According to r2SCAN with HSE06 band edges, the U self-interstitial in K$_{2}$UO$_{4}$ (I4/mmm) (in the growth that favours it most) (remark: further charges may be stable) has a defect formation energy ΔH$_{D}$,q (q = +1, E$_{F}$ = E$_{V}$) of 1.47 eV.
At the r2SCAN level, CaAg4In6 (I-42m) shows an interband contribution to ε$_{2}$ at 3 eV of 8.4 and an interband contribution to ε$_{2}$ at 5 eV of 2.4.
According to HSE06, MgGeSb2 (I-42d) has a computed smallest valence-to-conduction band separation at the same k-point of 1.00 eV, a bandgap calculated with spin–orbit coupling (SOC) of 0.82 eV and a computed minimum direct band gap with spin-orbit coupling of 0.82 eV.
According to HSE06, GdTaO4 (I41/a) has a computed smallest valence-to-conduction band separation at the same k-point of 6.39 eV and a bandgap calculated with spin–orbit coupling (SOC) of 6.11 eV.
According to HSE06, Ga3Al2N4P (R3m) has a V/N of 12.5 A^3/atom.
According to r2SCAN, PdIn3 (I-4) has a V/N of 21.6 A^3/atom.
According to r2SCAN, TaMn$_{4}$Ru (F$\bar{4}$3m) has an EFG tensor eigenvalue V$_{zz}$ for Ta of -10.1 ×10²¹ V/m², a (V$_{xx}$ − V$_{yy}$)/V$_{zz}$ at the Ta site of 0.55, a Ta NQCC (absolute value) of 773 MHz, a max. NQR freq. (Ta) of 161 MHz, an EFG tensor eigenvalue V$_{zz}$ for Mn of -4.57 ×10²¹ V/m² and a (V$_{xx}$ − V$_{yy}$)/V$_{zz}$ at the Mn site of 0.11.
According to r2SCAN, CoPt$_{5}$ (P4/mmm) has a saturation magnetisation μ_0M_s of 0.50 T and a spin polarisation at the Fermi level of -33 %.
According to r2SCAN, La$_{3}$YNi$_{4}$ (Pmm2) has a 400–700 nm absorption cross section per volume of a sphere in water in the small-particle limit of 16 μm²/μm³ and a 700–1350 nm absorption cross section per volume of a sphere in water in the small-particle limit of 5.4 μm²/μm³.
At the r2SCAN level, FeCo$_{4}$ (I4/mmm) shows an unscreened Drude plasma frequency ħω_p of 7.49 eV, a smallest eigenvalue of the unscreened plasma frequency tensor of 7.15 eV, a lowest plasmon energy ħω_pl of 15.51 eV, a plasmonic FOM (−Re ε/Im ε) at 633 nm of 0.06, a percentage of solar radiation absorbed by an opaque slab of 31 % and a visible light transmittance of a 10 nm film of 27 %.
At the r2SCAN + spin-orbit coupling level, Sr8CaP6 (R-3) (remark: The undoped crystal's own electrons and holes change the coefficient by 10 μV/K or more up to 10¹⁸ per cm³ at 900 K, and the second set's often at heavier doping and lower temperature too. Those values hang on the gap, and on giving electrons and holes the same relaxation time. r2SCAN usually makes a gap too narrow. HSE06 gives these bands a gap of 1.23 eV) shows an undoped conductivity σ divided by scattering time τ at 600 K of 0.00072 ×10¹⁸ per Ω m s and an undoped conductivity σ divided by scattering time τ at 900 K of 0.025 ×10¹⁸ per Ω m s.
According to r2SCAN, NiPdPtAu (P4mm) has a size of the spin moment per nickel atom with spin-orbit interaction included of 1.09 Bohr magnetons, a size of the spin moment per palladium atom with spin-orbit interaction included of 0.25 Bohr magnetons, a size of the spin moment per platinum atom with spin-orbit interaction included of 0.30 Bohr magnetons and a total spin moment M$_{spin}$ with spin–orbit coupling (SOC) of 1.56 μB per formula unit.
According to r2SCAN, Ba$_{2}$MgAg (Cmcm) has a Ba 5d PDOS at E$_{F}$ (states/eV/Ba atom) of 1.42 and an Ag 4d PDOS at E$_{F}$ (states/eV/Ag atom) of 0.040.
At the r2SCAN level, Ir$_{5}$CuGa$_{4}$ (P4/mmm) shows a bulk modulus B$_{0}$ of 247 GPa.
According to vdW-DF-cx+U, GdCu$_{2}$O$_{4}$ (I4$_{1}$/a) has a net magnetization of 1.12 Bohr magnetons per atom.
According to r2SCAN, the (101) surface of CaMgAg (Pnma) (ending in CaAg over Ca) has a displacement of surface calcium atoms away from the middle of the slab of -0.05 angstrom and a displacement of surface silver atoms away from the middle of the slab of -0.20 angstrom.
According to HSE06, La$_{6}$Al$_{2}$O (Fm$\bar{3}$m) (+0.75% uniaxial strain along [110]) has a computed bandgap of 0.00 eV.
At the Boltzmann equation in r2SCAN+rVV10 level, BaPb$_{4}$Se$_{5}$ (I4/m) (temperature: 300) shows an average relative linewidth ⟨Γ/ω⟩ at 300 K from the r2SCAN phonon Boltzmann equation of 13.06 %.
At the r2SCAN+rVV10 level, RuIrBi$_{6}$ (C2/m) shows a ΔH$_{f}$ of 0.04 eV per atom.
According to r2SCAN+U+rVV10 shifted to the HSE06 gap, RbCaMnCl$_{5}$ (C2/c) has a direct absorption onset at α = 1 μm⁻¹ of 5.89 eV, a computed onset–gap separation (E$_{onset}$ − E$_{gap}$) of 0.22 eV, a direct absorption onset at α = 10 μm⁻¹ of 6.75 eV, a direct-transition absorption coefficient α(589 nm) of 0.00 per μm and a η$_{max}$ of an ideal 0.5 μm thick solar cell (direct transitions only) of 0.0 %.
At the r2SCAN+rVV10 with HSE06 band edges level, a cubic VH$_{2}$(110)/orthorhombic MoO$_{3}$(100) Schottky contact (remark: this method failed a lab check: a barrier's change between two metals on one substrate) shows a φ$_{Bn}$ of 0.23 eV and a φ$_{Bp}$ of 2.98 eV.
At the r2SCAN level, Mg$_{3}$Ru$_{2}$PtSn$_{3}$ (P$\bar{6}$2m) shows a Re(ε) at 633 nm of 1.7 and a dielectric loss factor ε″ at 633 nm wavelength of 14.
At the r2SCAN+rVV10 level, a tetragonal BaSrTi$_{2}$O$_{6}$(110) [perovskite (100)]/rhombohedral NaTmS$_{2}$(10$\bar{1}$4) stack shows a work of separation per unit area of 1.75 J/m^2, a minimum atom–atom distance between film and substrate of 2.36 angstrom and a dipole potential step across the interface of -0.307 eV.
At the HSE06 level, C$_{2}$H$_{5}$LiO$_{2}$ (Pbca) shows a computed smallest valence-to-conduction band separation at the same k-point of 6.79 eV and a bandgap calculated with spin–orbit coupling (SOC) of 6.69 eV.
According to r2SCAN + spin-orbit coupling, electrons in Li(H2SeO3)(HSeO3) (Pc) has a (S²σ/τ)_max at T = 300 K of 6.8 ×10¹⁰ W/(m K² s), a (S²σ/τ)_max at T = 600 K of 15 ×10¹⁰ W/(m K² s) and a (S²σ/τ)_max at T = 900 K of 20 ×10¹⁰ W/(m K² s).
At the r2SCAN level, FeGa$_{2}$Sn (P$\bar{4}$) (remark: the magnetic order is undecided) shows a maximum local magnetic moment of 2.75 Bohr magnetons, a saturation magnetisation μ_0M_s of 0.36 T, an unsigned degree of spin polarisation at E$_{F}$ of 11 % and a magnetic energy difference ΔE = E$_{other}$ − E$_{FM}$ (lowest-energy other order) of 2 meV per magnetic atom.
At the HSE06 level, defect chalcopyrite HgAl$_{2}$S$_{4}$ shows a computed bandgap of 3.23 eV.
According to r2SCAN, Rb$_{2}$Rh(NO$_{3}$)$_{5}$·H$_{2}$O (P$\bar{1}$) has a ΔE$_{hull}$ of 0.0 meV/atom, a cohesive energy of the solid of 3.86 eV per atom and a crystal density of 2.89 g/cc.
According to HSE06, a Mg-for-Zn substitution in Ba$_{4}$AgZn (P4/mmm) (1 in 4) has a near-Fermi-level density of states (DOS, window half-width ≈ 0.4 eV) of 0.933 states/eV per atom.
According to r2SCAN+U, Mg2Mn3O8 (C2/m) has a specific isochoric heat capacity c$_{v}$ at T = 298 K of 0.667 J/g·K.
At the r2SCAN level, inverse spinel CdIn$_{2}$S$_{4}$ (Imma) shows a ΔH$_{f}$ of -0.76 eV per atom.
At the r2SCAN+rVV10 level, C$_{18}$H$_{14}$F$_{4}$N$_{2}$O$_{2}$ (P$\bar{1}$) shows a m$_{e}$* (DOS) of 6.6 m0, a conduction band effective density of states N$_{c}$ at 300 K of 4.2e+20 cm^-3, an energy separation to the next conduction band of 0.20 eV, a valence-band hole effective mass of 15 m0, a valence band DOS mass of 13 m0 and an effective density of states in the valence band at 300 K of 1.1e+21 cm^-3.